First-principles data

hafnium-silicon-oxygen glass (16.7 at.% Hf, 16.7 at.% Si and 66.7 at.% O), substitutional Sr on the Hf site, mean over sites, Fermi level at the valence band's top, against fcc Sr and hcp Hf | DFT (r2SCAN) (remark: the same calculation in HSE06 failed its lab check; a learned potential made the glass) | formation energy E^f[X^q] at q = 0: 5.14 eV | formation energy E^f[X^q] at q = -1: 6.19 eV | formation energy E^f[X^q] at q = -2: 7.14 eV
aluminum-oxygen glass (40 at.% Al and 60 at.% O), substitutional P on the Al site, mean over sites, Fermi level at the valence band's top, against black P and fcc Al | DFT (r2SCAN) (remark: the same calculation in HSE06 failed its lab check; a learned potential made the glass) | formation energy E^f[X^q] at q = +2: 0.38 eV | formation energy E^f[X^q] at q = +1: 3.40 eV | formation energy E^f[X^q] at q = 0: 4.91 eV | formation energy E^f[X^q] at q = -1: 9.22 eV
lanthanum-aluminum-oxygen glass (20 at.% La, 20 at.% Al and 60 at.% O), substitutional Ta on the La site, mean over sites, Fermi level at the valence band's top, against bcc Ta and double hcp La | DFT (r2SCAN) (remark: the same calculation in HSE06 failed its lab check; a learned potential made the glass) | formation energy E^f[X^q] at q = +2: -1.94 eV | formation energy E^f[X^q] at q = +1: 1.25 eV | formation energy E^f[X^q] at q = 0: 4.78 eV | formation energy E^f[X^q] at q = -1: 8.59 eV
strontium-titanium-oxygen glass (20 at.% Sr, 20 at.% Ti and 60 at.% O), substitutional N on the O site, mean over sites, Fermi level at the valence band's top, against N2 molecules and O2 molecules | hybrid DFT (HSE06) (remark: this method failed its lab check; a learned potential made the glass) | formation energy E^f[X^q] at q = +1: 2.71 eV | formation energy E^f[X^q] at q = 0: 5.34 eV | formation energy E^f[X^q] at q = -1: 7.38 eV